Calculated properties

## Rb2HgNp2Se6 (C2/m, #12)
r²SCAN+rVV10 results
E_coh: 3.89 eV per atom
mass density: 5.90 g cm⁻³